{"compound": "Tl2PbSe3", "space_group": "I4/mmm, No. 139", "method": "DFT-r2SCAN", "unit cell volume (12 atoms) [Å³]": 338.2}
{"compound": "NaVO3", "space_group": "Cc", "method": "DFT-r2SCAN", "unit cell volume (20 atoms) [Å³]": 218.2, "volume per atom [Å³]": 10.91}
{"compound": "In3P2As", "space_group": "P3m1, No. 156", "method": "DFT-PBEsol", "unit cell volume [Å³]": 157.9, "number of atoms in the cell": 6}
{"compound": "Hf3Ni8Cu", "space_group": "R3m, No. 160", "method": "DFT-r2SCAN", "unit cell volume (hexagonal axes) [Å³]": 462.6, "number of atoms in the cell": 36}
{"compound": "TbB", "space_group": "Cmcm, No. 63", "method": "r²SCAN+D4", "unit cell volume [Å³]": 146.7, "number of formula units Z": 4}
{"compound": "Ba2TiNbO6", "space_group": "P4/mmm", "method": "DFT-PBE", "unit cell volume (10 atoms) [Å³]": 136.3}
{"compound": "Na4SrHg3F12", "space_group": "Im-3", "method": "DFT-r2SCAN", "unit cell volume (40 atoms) [Å³]": 564.0}
{"compound": "CaPd3", "space_group": "P6_3/mmc, No. 194", "method": "DFT-r2SCAN", "unit cell volume (Z = 2) [Å³]": 138.4, "volume per atom [Å³]": 17.30}
{"compound": "MgZnSiGeO6", "space_group": "Cm, No. 8", "method": "DFT-HSE06", "unit cell volume [Å³]": 174.1, "number of formula units Z": 2, "volume per atom [Å³]": 8.704}
{"compound": "MgNiGe", "space_group": "Pnma, No. 62", "method": "r²SCAN+rVV10", "unit cell volume [Å³]": 177.8, "number of formula units Z": 4, "volume per atom [Å³]": 14.82}
{"compound": "CaIn2BaCl6", "space_group": "R3, No. 146", "method": "DFT-HSE06", "unit cell volume (hexagonal axes, 30 atoms) [Å³]": 1044}
{"compound": "Cu2ScAlSe4", "space_group": "I-42m, No. 121", "method": "r²SCAN+D3(BJ)+SOC", "unit cell volume (16 atoms) [Å³]": 359.4}
{"compound": "MoNi3Ag4", "space_group": "R3m", "method": "EAM (force field)", "unit cell volume (hexagonal axes) [Å³]": 367.0, "number of formula units Z": 3}
{"compound": "CoNi2Si6", "space_group": "P-3m1, No. 164", "method": "DFT-PBEsol", "unit cell volume (Z = 1) [Å³]": 114.5}
{"compound": "cubic perovskite PbGeO3", "method": "DFT-PBEsol", "unit cell volume (Z = 1) [Å³]": 56.68}
{"compound": "KLaTiBiO6", "space_group": "F-43m, No. 216", "method": "DFT-PBEsol", "unit cell volume (Z = 4) [Å³]": 548.6}
{"compound": "tetragonal Ruddlesden–Popper La4Ni3O10", "method": "DFT-r2SCAN", "unit cell volume (34 atoms) [Å³]": 409.7}
{"compound": "V2WN3", "space_group": "P-62c, No. 190", "method": "LAK", "unit cell volume (Z = 2) [Å³]": 112.0}
{"compound": "LuScGeSiO7", "space_group": "P1", "method": "MACE-MPA-0 (machine-learned potential)", "unit cell volume (11 atoms) [Å³]": 140.2}
{"compound": "Mg2PdCu3", "space_group": "R-3m, No. 166", "method": "EAM (force field)", "unit cell volume (hexagonal axes) [Å³]": 282.9, "number of formula units Z": 3}
{"compound": "YRh2", "space_group": "Fd-3m, No. 227", "method": "r²SCAN+rVV10", "unit cell volume [Å³]": 417.1, "number of atoms in the cell": 24}
{"compound": "ZrSeTe", "space_group": "P-3m1, No. 164", "method": "BEEF-vdW", "unit cell volume [Å³]": 178.5, "number of atoms in the cell": 6, "volume per atom [Å³]": 29.74}
{"compound": "TiAuAl", "space_group": "P-6m2", "method": "DFT-PBEsol", "unit cell volume [Å³]": 48.66, "number of formula units Z": 1}
{"compound": "ZnSnO3", "space_group": "R32, No. 155", "method": "PET-OMAD-S (machine-learned potential)", "unit cell volume (hexagonal axes, 30 atoms) [Å³]": 341.9}